Simulation summary

Q: What does r2SCAN+rVV10 give for BrF$_{6}$HgP in P1?
A: The electrons per atom (filled shells, Hg 5d) is 9.9, the band centre from the valence band top (filled shells, Hg 5d) is -4.92 eV, the electrons per atom (filled shells, P 3p) is 0.8, the band centre from the valence band top (filled shells, P 3p) is -6.84 eV, the electrons per atom (filled shells, Br 4p) is 5.3 and the band centre from the valence band top (filled shells, Br 4p) is -0.99 eV.

Task: estimate the r2SCAN result for Pd$_{6}$Sn$_{4}$Sr in P$\bar{6}$m2.
Answer: electrons per atom (filled shells, Pd 4d) 9.4, band centre from the Fermi level (filled shells, Pd 4d) -3.28 eV, electrons per atom (filled shells, Sn 5s) 1.4, band centre from the Fermi level (filled shells, Sn 5s) -7.84 eV, electrons per atom (filled shells, Sn 5p) 2.7 and band centre from the Fermi level (filled shells, Sn 5p) -3.44 eV

Q: What does r2SCAN give for La$_{2}$P$_{4}$Pd$_{3}$Rh in P$\bar{4}$m2?
A: The electrons per atom (filled shells, La 5d) is 2.2, the band centre from the Fermi level (filled shells, La 5d) is -3.08 eV, the electrons per atom (filled shells, La 4f) is 0.2, the band centre from the Fermi level (filled shells, La 4f) is -2.21 eV, the electrons per atom (filled shells, Rh 4d) is 8.4 and the band centre from the Fermi level (filled shells, Rh 4d) is -2.63 eV.

Q: What does r2SCAN+rVV10 give for EuH$_{2}$NO$_{5}$ in P2$_{1}$?
A: The electrons per atom (filled shells, H 1s) is 0.3, the band centre from the valence band top (filled shells, H 1s) is -5.21 eV, the electrons per atom (filled shells, O 2p) is 4.6 and the band centre from the valence band top (filled shells, O 2p) is -2.82 eV.

Q: What does r2SCAN give for La2Pt3ZnAl4 in P-4m2?
A: The electrons per atom (filled shells, La 5d) is 2.2, the band centre from the Fermi level (filled shells, La 5d) is -2.43 eV, the electrons per atom (filled shells, La 4f) is 0.2, the band centre from the Fermi level (filled shells, La 4f) is -1.89 eV, the electrons per atom (filled shells, Pt 5d) is 9.0 and the band centre from the Fermi level (filled shells, Pt 5d) is -3.69 eV.

Q: What does r2SCAN+U give for rubidium iron feldspar (FeO$_{8}$RbSi$_{3}$)?
A: The electrons per atom (filled shells, Rb 4p) is 6.0, the band centre from the valence band top (filled shells, Rb 4p) is -8.28 eV, the electrons per atom (filled shells, Fe 3d) is 5.7, the band centre from the valence band top (filled shells, Fe 3d) is -4.79 eV, the electrons per atom (filled shells, Si 3p) is 0.9 and the band centre from the valence band top (filled shells, Si 3p) is -4.61 eV.

Task: estimate the r2SCAN result for RhSbY in P$\bar{6}$2m.
Answer: electrons per atom (filled shells, Y 4d) 2.1, band centre from the Fermi level (filled shells, Y 4d) -2.85 eV, electrons per atom (filled shells, Rh 4d) 8.5, band centre from the Fermi level (filled shells, Rh 4d) -2.64 eV, electrons per atom (filled shells, Sb 5s) 1.5 and band centre from the Fermi level (filled shells, Sb 5s) -10.38 eV

Task: estimate the r2SCAN result for Ge$_{2}$PdPt in P$\bar{3}$m1.
Answer: electrons per atom (filled shells, Pd 4d) 9.2, band centre from the Fermi level (filled shells, Pd 4d) -3.87 eV, electrons per atom (filled shells, Pt 5d) 8.9, band centre from the Fermi level (filled shells, Pt 5d) -4.20 eV, electrons per atom (filled shells, Ge 4s) 1.5 and band centre from the Fermi level (filled shells, Ge 4s) -8.95 eV

Q: What does r2SCAN give for Ba$_{2}$Bi$_{2}$In$_{15}$ in R$\bar{3}$m?
A: The electrons per atom (filled shells, Bi 6s) is 1.8, the band centre from the Fermi level (filled shells, Bi 6s) is -10.67 eV, the electrons per atom (filled shells, Bi 6p) is 3.0 and the band centre from the Fermi level (filled shells, Bi 6p) is -2.76 eV.

Q: What does r2SCAN+rVV10 give for C$_{18}$H$_{24}$N$_{6}$NiS$_{4}$ in C2?
A: The electrons per atom (filled shells, N 2p) is 3.5, the band centre from the valence band top (filled shells, N 2p) is -5.80 eV, the electrons per atom (filled shells, H 1s) is 0.7, the band centre from the valence band top (filled shells, H 1s) is -6.56 eV, the electrons per atom (filled shells, Ni 3d) is 8.6 and the band centre from the valence band top (filled shells, Ni 3d) is -1.33 eV.

Task: estimate the r2SCAN+rVV10 result for Cs$_{2}$Te$_{2}$Zn in Ibam.
Answer: electrons per atom (filled shells, Cs 5p) 6.0, band centre from the valence band top (filled shells, Cs 5p) -8.45 eV, electrons per atom (filled shells, Zn 3d) 10, band centre from the valence band top (filled shells, Zn 3d) -6.29 eV, electrons per atom (filled shells, Te 5s) 1.9 and band centre from the valence band top (filled shells, Te 5s) -9.92 eV

Q: What does r2SCAN+U give for Cr$_{2}$O$_{8}$PaTi in I$\bar{4}$m2?
A: The electrons per atom (filled shells, Ti 3d) is 1.8, the band centre from the valence band top (filled shells, Ti 3d) is -4.44 eV, the electrons per atom (filled shells, O 2p) is 4.8 and the band centre from the valence band top (filled shells, O 2p) is -3.93 eV.

Q: What does r2SCAN give for La12In3Sn in P4/mmm?
A: The electrons per atom (filled shells, In 5p) is 2.2, the band centre from the Fermi level (filled shells, In 5p) is -1.17 eV, the electrons per atom (filled shells, Sn 5s) is 1.3, the band centre from the Fermi level (filled shells, Sn 5s) is -7.11 eV, the electrons per atom (filled shells, Sn 5p) is 2.8 and the band centre from the Fermi level (filled shells, Sn 5p) is -1.88 eV.

Q: What does r2SCAN give for In$_{3}$Pd$_{12}$Y in P4/mmm?
A: The electrons per atom (filled shells, In 5p) is 1.9 and the band centre from the Fermi level (filled shells, In 5p) is -3.62 eV.

Q: What does r2SCAN give for Ag$_{4}$Ga$_{3}$La$_{2}$Zn in P$\bar{4}$m2?
A: The electrons per atom (filled shells, La 5d) is 2.2, the band centre from the Fermi level (filled shells, La 5d) is -2.03 eV, the electrons per atom (filled shells, La 4f) is 0.1, the band centre from the Fermi level (filled shells, La 4f) is -1.53 eV, the electrons per atom (filled shells, Ag 4d) is 9.7 and the band centre from the Fermi level (filled shells, Ag 4d) is -5.23 eV.

Q: What does r2SCAN give for InMgSrY in P4mm?
A: The electrons per atom (filled shells, Y 4d) is 2.3, the band centre from the Fermi level (filled shells, Y 4d) is -1.38 eV, the electrons per atom (filled shells, In 5s) is 1.4, the band centre from the Fermi level (filled shells, In 5s) is -5.41 eV, the electrons per atom (filled shells, In 5p) is 2.8 and the band centre from the Fermi level (filled shells, In 5p) is -1.52 eV.

Task: estimate the r2SCAN result for Ga$_{2}$TiV$_{3}$ in C2/m.
Answer: electrons per atom (filled shells, Ti 3d) 2.9, band centre from the Fermi level (filled shells, Ti 3d) -1.52 eV, electrons per atom (filled shells, V 3d) 3.9, band centre from the Fermi level (filled shells, V 3d) -1.50 eV, electrons per atom (filled shells, Ga 4s) 1.1 and band centre from the Fermi level (filled shells, Ga 4s) -7.01 eV

Task: estimate the r2SCAN+rVV10 result for Cs3Nb2S11 in P21/c.
Answer: electrons per atom (filled shells, Cs 5p) 6.0, band centre from the valence band top (filled shells, Cs 5p) -8.01 eV, electrons per atom (filled shells, Nb 4d) 3.9, electrons per atom (filled shells, S 3p) 4.4 and band centre from the valence band top (filled shells, S 3p) -2.98 eV

Q: What does r2SCAN give for CNTa$_{4}$ in C2/m?
A: The electrons per atom (filled shells, Ta 5d) is 3.6, the band centre from the Fermi level (filled shells, Ta 5d) is -3.24 eV, the electrons per atom (filled shells, C 2p) is 3.3, the band centre from the Fermi level (filled shells, C 2p) is -5.34 eV, the electrons per atom (filled shells, N 2p) is 4.1 and the band centre from the Fermi level (filled shells, N 2p) is -6.95 eV.

Task: estimate the r2SCAN result for Sn$_{2}$TaV$_{5}$ in P$\bar{4}$m2.
Answer: electrons per atom (filled shells, Ta 5d) 4.2, band centre from the Fermi level (filled shells, Ta 5d) -2.05 eV, electrons per atom (filled shells, V 3d) 4.0, band centre from the Fermi level (filled shells, V 3d) -1.44 eV, electrons per atom (filled shells, Sn 5s) 1.3 and band centre from the Fermi level (filled shells, Sn 5s) -8.56 eV

Task: estimate the r2SCAN+U result for MnHf(AsO4)2 in I-4m2.
Answer: electrons per atom (filled shells, Mn 3d) 5.1, band centre from the valence band top (filled shells, Mn 3d) -1.70 eV, electrons per atom (filled shells, Hf 5d) 1.6, band centre from the valence band top (filled shells, Hf 5d) -4.81 eV, electrons per atom (filled shells, As 4s) 0.5 and band centre from the valence band top (filled shells, As 4s) -9.69 eV

Task: estimate the r2SCAN result for BaCaSr$_{14}$ in P4/mmm.
Answer: electrons per atom (filled shells, Ba 5p) 6.0 and band centre from the Fermi level (filled shells, Ba 5p) -14.62 eV

Q: What does r2SCAN give for Fe$_{6}$Ge$_{2}$P in P$\bar{6}$2m?
A: The electrons per atom (filled shells, Fe 3d) is 6.9, the band centre from the Fermi level (filled shells, Fe 3d) is -3.04 eV, the electrons per atom (filled shells, Ge 4s) is 1.5, the band centre from the Fermi level (filled shells, Ge 4s) is -10.37 eV, the electrons per atom (filled shells, Ge 4p) is 3.2 and the band centre from the Fermi level (filled shells, Ge 4p) is -4.84 eV.

Task: estimate the r2SCAN result for FInO in Pbcm.
Answer: electrons per atom (filled shells, In 5s) 0.5, band centre from the valence band top (filled shells, In 5s) -5.04 eV, electrons per atom (filled shells, In 5p) 0.6, band centre from the valence band top (filled shells, In 5p) -3.46 eV, electrons per atom (filled shells, O 2p) 4.9 and band centre from the valence band top (filled shells, O 2p) -2.05 eV

Task: estimate the r2SCAN result for AlCaGa$_{2}$Pt in Imm2.
Answer: electrons per atom (filled shells, Al 3p) 2.1 and band centre from the Fermi level (filled shells, Al 3p) -3.73 eV

Task: estimate the r2SCAN+rVV10 result for Ag6Br5F in P3m1.
Answer: electrons per atom (filled shells, Ag 4d) 9.9, band centre from the valence band top (filled shells, Ag 4d) -2.85 eV, electrons per atom (filled shells, Br 4p) 5.5, band centre from the valence band top (filled shells, Br 4p) -3.07 eV, electrons per atom (filled shells, F 2p) 5.7 and band centre from the valence band top (filled shells, F 2p) -2.97 eV

Task: estimate the r2SCAN result for InLa$_{2}$Sn$_{2}$ in P4/mbm.
Answer: electrons per atom (filled shells, In 5p) 1.9, band centre from the Fermi level (filled shells, In 5p) -2.38 eV, electrons per atom (filled shells, Sn 5s) 1.3, band centre from the Fermi level (filled shells, Sn 5s) -7.42 eV, electrons per atom (filled shells, Sn 5p) 2.7 and band centre from the Fermi level (filled shells, Sn 5p) -2.30 eV

Q: What does r2SCAN give for Cu$_{4}$ScSi$_{4}$Zr$_{2}$ in Immm?
A: The electrons per atom (filled shells, Sc 3d) is 2.0, the band centre from the Fermi level (filled shells, Sc 3d) is -2.27 eV, the electrons per atom (filled shells, Zr 4d) is 3.3, the band centre from the Fermi level (filled shells, Zr 4d) is -3.02 eV, the electrons per atom (filled shells, Cu 3d) is 9.7 and the band centre from the Fermi level (filled shells, Cu 3d) is -4.22 eV.

Q: What does r2SCAN+rVV10 give for HgTeTl$_{2}$ in R$\bar{3}$m?
A: The electrons per atom (filled shells, Hg 5d) is 9.9, the band centre from the valence band top (filled shells, Hg 5d) is -7.20 eV, the electrons per atom (filled shells, Tl 6s) is 1.9, the band centre from the valence band top (filled shells, Tl 6s) is -5.57 eV, the electrons per atom (filled shells, Tl 6p) is 1.4 and the electrons per atom (filled shells, Te 5s) is 1.7.

Task: estimate the r2SCAN result for ScVO4 in C2/m.
Answer: electrons per atom (filled shells, Sc 3d) 1.2, band centre from the valence band top (filled shells, Sc 3d) -2.74 eV, electrons per atom (filled shells, V 3d) 2.9, band centre from the valence band top (filled shells, V 3d) -3.33 eV, electrons per atom (filled shells, O 2p) 4.8 and band centre from the valence band top (filled shells, O 2p) -2.20 eV

Task: estimate the r2SCAN+U result for Ba$_{3}$O$_{6}$Ti$_{2}$ in I4/mmm.
Answer: electrons per atom (filled shells, Ba 5p) 5.9, band centre from the Fermi level (filled shells, Ba 5p) -13.99 eV, electrons per atom (filled shells, Ti 3d) 2.1, band centre from the Fermi level (filled shells, Ti 3d) -4.72 eV, electrons per atom (filled shells, O 2p) 5.1 and band centre from the Fermi level (filled shells, O 2p) -5.28 eV

Q: What does r2SCAN give for HfP in R3m?
A: The electrons per atom (filled shells, Hf 5d) is 3.1, the electrons per atom (filled shells, P 3p) is 3.8 and the band centre from the Fermi level (filled shells, P 3p) is -4.21 eV.